DFT results

r2SCAN gives Ba$_{2}$CaCu$_{3}$O$_{6}$ (space group P4/mmm, #123) a theoretical density of 5.63 g cm⁻³.
r²SCAN+rVV10 gives melt-quenched amorphous 37.6Al$_{2}$O$_{3}$-40.6TiO$_{2}$-12.8Ta$_{2}$O$_{5}$-9HfO$_{2}$ (mol%) (remark: a learned potential made the glass) a density (d) of 4.851 g cm⁻³, a Young's modulus E of 131.739 GPa, a mean cation coordination number of 5.149, an average bond distance of 1.899 Å and a formation energy per atom of -3.225 eV/atom.
r²SCAN+rVV10 gives melt-quenched amorphous Si$_{0.65}$Al$_{0.21}$B$_{0.14}$O$_{0.678}$N$_{0.765}$ (remark: a learned potential made the glass) a density (d) of 2.747 g cm⁻³, a Young's modulus E of 162.661 GPa, a mean cation coordination number of 3.927, an average bond distance of 1.705 Å and a formation energy per atom of -1.880 eV/atom.
HSE06 predicts that BeZn$_{4}$S$_{3}$Se$_{2}$ (space group R3m, #160) has a theoretical density of 4.340 g cm⁻³, an average nearest-neighbor distance of 2.305 Å, a lattice constant a of 3.838 Å, a lattice constant c of 47.21 Å and an average of the 4 shortest interatomic distances from the Be site of 2.242 Å.
r²SCAN+rVV10 predicts that PbGeTeSe (space group Pmn21) has a theoretical density of 7.12 g cm⁻³, a formation energy with respect to competing phases of 48 meV atom⁻¹ and a cohesive energy of 3.40 eV/atom.
r²SCAN+rVV10 predicts that melt-quenched amorphous As$_{15}$Sn$_{9}$Se$_{69}$Te$_{7}$ (remark: a learned potential made the glass) has a density (d) of 4.680 g cm⁻³, a Young's modulus E of 16.338 GPa, a CN_avg of 2.387, an average bond distance of 2.486 Å and a formation energy per atom of -0.058 eV/atom.
r2SCAN predicts that BaSn$_{3}$ (space group P6$_{3}$/mmc, #194) has a theoretical density of 6.34 g cm⁻³, a formation energy with respect to competing phases of 28 meV atom⁻¹, a cohesive energy of 3.45 eV/atom and a DOS at E$_{F}$ of 0.40 per eV per atom.
PBEsol gives MgLa2HfO6 (space group R3) a theoretical density of 7.458 g cm⁻³, an average nearest-neighbor distance of 2.117 Å, a lattice constant a of 5.701 Å, a lattice constant c of 13.68 Å and an average of the 6 shortest interatomic distances from the La site of 2.561 Å.
r²SCAN+U predicts that NiFe$_{3}$O$_{5}$F (space group P2, #3) has a theoretical density of 5.26 g cm⁻³.
PBEsol gives Mn$_{4}$CoCu$_{7}$Al$_{4}$ (space group P$\bar{4}$3m, #215) a theoretical density of 7.016 g cm⁻³, an average nearest-neighbor distance of 2.501 Å, a lattice constant a of 5.816 Å, a Co–neighbour distance averaged over the 8 closest atoms of 2.487 Å and a Cu–neighbour distance averaged over the 8 closest atoms of 2.523 Å.
r²SCAN+rVV10 predicts that melt-quenched amorphous 32.5In$_{2}$O$_{3}$-34.4ZnO-33.1SnO$_{2}$ (mol%) (remark: a learned potential made the glass) has a density (d) of 6.535 g cm⁻³, a Young's modulus E of 105.980 GPa, a mean cation coordination number of 5.336, an average bond distance of 2.094 Å and a formation energy per atom of -1.725 eV/atom.
r2SCAN predicts that Sr(BF$_{4}$)F (space group C2/c, #15) (remark: elastically unstable) has a theoretical density of 2.53 g cm⁻³.
r²SCAN+rVV10 predicts that SnSiI8 (space group P213) has a theoretical density of 4.44 g cm⁻³, a formation energy with respect to competing phases of 2 meV atom⁻¹ and a cohesive energy of 2.39 eV/atom.
PBEsol gives HfTa$_{2}$N (space group P4/nmm, #129) a theoretical density of 15.53 g cm⁻³, a formation energy with respect to competing phases of 47 meV atom⁻¹ and a DOS at E$_{F}$ of 0.59 per eV per atom.
r²SCAN+rVV10 gives melt-quenched amorphous 28.3In$_{2}$O$_{3}$-55.1SnO$_{2}$-16.7Ga$_{2}$O$_{3}$ (mol%) (remark: a learned potential made the glass) a mass per unit volume of 6.49 g cm⁻³.
r²SCAN+rVV10 gives Ba2Ge3Si (space group R32) a theoretical density of 5.36 g cm⁻³, a formation energy with respect to competing phases of 31 meV atom⁻¹ and a cohesive energy of 4.14 eV/atom.